Simulation summary

crystal	space group	case	functional	result
cubic BiAuPtPd	F-43m	-	r²SCAN	L* 80; color coordinate a* 1; CIELAB yellow-blue coordinate b* -1; C*_ab 1
hcp Os	-	-	r²SCAN	reflectance at 450 nm 63 %; reflectance at 550 nm 49 %; reflectance at 633 nm 51 %; reflectance at 650 nm 51 %
Cr3Ni3Pd	Amm2	-	r²SCAN	net magnetization 0.00 Bohr magnetons per atom
hexagonal NiLaGe	P63/mmc	neutral La vacancy defect, 24-atom cell	OFR2	DOS within ~0.4 eV of E_F 0.965 states/eV per atom
Ga3Al2As4Sb	R3m	on the lattice of Ga3Al2P4Sb	PET-OMAD-S (machine-learned potential)	lowest q = 0 optical phonon frequency ν_opt (minus sign if imaginary) 32.05 cm⁻¹
monoclinic C7H10O6	P21	-	r2SCAN+rVV10	energy above hull (E_hull) 199 meV/atom; E_coh per atom 4.69 eV per atom; ρ_calc 1.68 g/cm^3
SiO2 (01-11) [P3221]/C (110) [Fd-3m]	-	-	r2SCAN+rVV10 with HSE06 band edges	ΔE_v (SiO2 relative to C) -2.70 eV
MnSnGeCl6	P-31c	-	r2SCAN with spin–orbit coupling	MCA constant -0.035 MJ/m³; MAE -0.051 meV per magnetic atom
cubic ZnAgMgY	F-43m	-	r²SCAN	real part of the dielectric function at 633 nm -3.9; imaginary part of the relative permittivity at 633 nm 7.5
tetragonal NaKO	P4/nmm	-	r²SCAN	E_form -1.28 eV per atom
AlN	-	Ga replacing Al complexed with S replacing N	HSE06	pairing energy (> 0 is attractive) for (Ga_Al-S_N)^+ from Ga_Al^0 + S_N^+ 0.13 eV; pairing energy (> 0 is attractive) for (Ga_Al-S_N)^0 from Ga_Al^0 + S_N^0 0.24 eV; pairing energy (> 0 is attractive) for (Ga_Al-S_N)^- from Ga_Al^0 + S_N^0 + e⁻ 0.55 eV
monoclinic Zn2Ag5F12	C2/m	-	HSE06	largest absolute integrated magnetization in any Ag atomic sphere 0.60 Bohr magnetons